Computed values

Compound & Symmetry & Method & Result \\
\hline
Ni$_{3}$Pt$_{2}$Te & #129 & DFT (r2SCAN) & cell volume (Z = 2) 195.0 Å³ \\
tantalum disulfide (TaS$_{2}$) & #166 & r²SCAN+D3(BJ) & unit cell volume (hexagonal axes, Z = 3) 177.5 Å³ \\
Cu$_{3}$Ni & #221 & MACE-MPA-0 (machine-learned potential) & unit cell volume 46.87 Å³; number of formula units Z 1; volume per atom 11.72 Å³ \\
TaNbW$_{6}$ & #123 & DFT (r2SCAN) & unit cell volume 130.5 Å³; number of atoms in the cell 8 \\
PbCrO$_{3}$ & #227 & DFT (r2SCAN) & unit cell volume 994.4 Å³; number of formula units Z 16 \\
Ir$_{3}$Ga$_{2}$Al & #123 & DFT-PBEsol & conventional cell volume 81.83 Å³; number of formula units Z 1 \\
Mg$_{3}$Zn$_{3}$S$_{5}$Se & #156 & PBEsol+U & volume of the conventional unit cell 253.6 Å³; number of atoms in the cell 12 \\
GaCoF$_{6}$ & #148 & PET-OMat-S (machine-learned potential) & cell volume (hexagonal axes, 24 atoms) 299.7 Å³; volume per atom 12.49 Å³ \\